Sc3Au4Ge2 (P-62m, no. 189) by DFT-r2SCAN -> ΔE_hull 66 meV atom⁻¹, atomisation energy per atom 4.48 eV atom⁻¹, total density of states (TDOS) at E_F 0.36 per eV per atom, γ_bare 7.56 mJ/(mol K²), density ρ 10.58 g cm⁻³, SOC-corrected formation energy -0.773 eV atom⁻¹
La2MgPd2 (P4/mbm, no. 127) by DFT-r2SCAN -> ΔE_hull 0.0 meV atom⁻¹, atomisation energy per atom 4.29 eV atom⁻¹, total density of states (TDOS) at E_F 0.66 per eV per atom, γ_bare 7.70 mJ/(mol K²), density ρ 6.83 g cm⁻³